First-principles data

We ran r2SCAN+U on orthorhombic Sr3VO5 (Pnma, No. 62) and found that its density is 4.81 g/cm³ and its energy above competing phases is 70 meV/atom.
When hexagonal Cs2MnCdBr6 (P-6m2, No. 187) (2:2 superlattice) is calculated with r2SCAN+rVV10 (remark: not the ground state), the formation energy is -1.75 eV per atom.
When Ta3Lu/ZrO2 is calculated with DFT-r2SCAN (remark: a learned potential made the glass), the work function of the parted electrode is 3.401 eV and the unrelaxed work of separation is 3.599 J/m².
We ran DFT-HSE06 on trigonal SrPbCu2As2 (P-3m1, No. 164) and found that its lowest optical phonon at the zone centre (negative if imaginary) is 48.00 cm⁻¹.
When orthorhombic InTeS (Cmcm, No. 63) (at 4.5 GPa) is calculated with DFT-HSE06 (remark: without LO-TO splitting), the highest zone-center phonon frequency is 269 cm⁻¹.
We ran DFT-r2SCAN on cubic SrCu4In (F-43m, No. 216) and found that its resistivity at 300 K is 17.9 μΩ cm.
We ran optB88-vdW on trigonal Ba3MgTa2O9 (P-3m1, No. 164) and found that its formation energy is -3.34 eV per atom.
When rhombohedral Am4Zr3TiO14 (R-3m, No. 166) is calculated with DFT-r2SCAN, the net magnetic moment is 1.09 μB per atom.
When triclinic Ba17CdCr12S36 (P1, No. 1) is calculated with DFT-HSE06, the volume is 23.7 Å³ per atom.
When tetragonal Ra4NpN5 (I4, No. 79) is calculated with DFT-r2SCAN, the electrons per atom (filled shells, Np 6d) is 2.2, the band centre from the valence band top (filled shells, Np 6d) is -2.77 eV, the electrons per atom (filled shells, Np 5f) is 3.7, the band centre from the valence band top (filled shells, Np 5f) is -1.68 eV, the electrons per atom (filled shells, N 2p) is 4.2 and the band centre from the valence band top (filled shells, N 2p) is -1.86 eV.
When orthorhombic CuAlTeS (I2_12_12_1, No. 24) is calculated with DFT-r2SCAN, the field gradient Vzz (Cu) is -1.28 ×10²¹ V/m², the field gradient's asymmetry (Cu) is 0.08, the quadrupole coupling size (Cu) is 6.83 MHz, the highest NQR line (Cu) is 3.42 MHz, the field gradient Vzz (Al) is -0.27 ×10²¹ V/m² and the field gradient's asymmetry (Al) is 0.68.
We ran DFT (LDA) on InAlSb2 (P-4m2) (+1% biaxial strain in the (001) plane) and found that its calculated band gap is 0.22 eV.
When Rb4SSe (R-3m) is calculated with DFT-PBEsol, the shear modulus (Hill average) is 7.44 GPa, the Young's modulus (Hill average) is 19.42 GPa, the elastic constant C11 is 25.91 GPa, the elastic constant C12 is 11.40 GPa and the elastic constant C13 is 12.25 GPa.
When Ni3Al2Si (Cmmm) is calculated with DFT-r2SCAN, the reflectance (450 nm) is 46 %, the reflectance (550 nm) is 47 %, the reflectance (633 nm) is 49 % and the reflectance (650 nm) is 51 %.
We ran DFT-r2SCAN on the (100) cubic ScAg2Al surface (Fm-3m, No. 225) (2 Ag termination above ScAl) and found that its work function is 4.19 eV.
We ran SevenNet-0 (machine-learned potential) on orthorhombic Cu2TiTe3 (Imm2, No. 44) and found that its lowest optical phonon at the zone centre (negative if imaginary) is 39.14 cm⁻¹.
We ran r2SCAN+rVV10 on monoclinic K2ThCl8 (C2/m, No. 12) and found that its electron density of states mass is 16 m_e, its effective density of conduction states at 300 K is 1.6e+21 per cm³, its distance to the next conduction band is 1.61 eV, its hole mass is 5.2 m_e, its hole density of states mass is 4.9 m_e and its effective density of valence states at 300 K is 2.7e+20 per cm³.
We ran r2SCAN+rVV10 on Ba2Zn2Sb2O (P63/mmc) and found that its distance to the next valence band is 0.00 eV.
We ran DFT-HSE06 on In on Sn's site next to N on O's site in rutile SnO2 (P42/mnm) (remark: In_Sn–N_O(+4) may not be converged; N_O(+4) may not be converged; the host may rearrange around N_O(+4)) and found that its binding energy (positive if they attract) (In_Sn(0) + N_O(+4) → In_Sn–N_O(+4)) is 3.32 eV.
When the point defect Ta_Zn in hexagonal ZnTe (P6_422, No. 181) (site fraction 1/12) is calculated with r2SCAN+rVV10, the substitution energy is 2.36 eV.
When KPbCeBr6 (P-31c) is calculated with r2SCAN+U, the site moments (Ce) is 1.01 μB.
We ran r2SCAN+rVV10 on Ni3S2(10-11) grown on CaTe(100) and found that its shortest distance across is 2.68 Å and its interface dipole is 0.812 eV.
When the (Mg_Ti + Y_Ti) complex in anatase TiO2 (I4_1/amd, No. 141) is calculated with DFT-HSE06, the binding energy (positive if they attract) (Fermi level at mid-gap) is -0.16 eV and the binding energy (positive if they attract) (Fermi level at the conduction band's bottom) is -0.16 eV.
When trigonal NaPbCrCl6 (P-31c, No. 163) is calculated with r2SCAN+U+rVV10, the electrons per atom (filled shells, Pb 6s) is 2.0, the band centre from the valence band top (filled shells, Pb 6s) is -5.93 eV, the electrons per atom (filled shells, Pb 6p) is 1.2, the electrons per atom (filled shells, Cr 3d) is 4.4, the band centre from the valence band top (filled shells, Cr 3d) is -2.48 eV and the electrons per atom (filled shells, Cl 3p) is 5.5.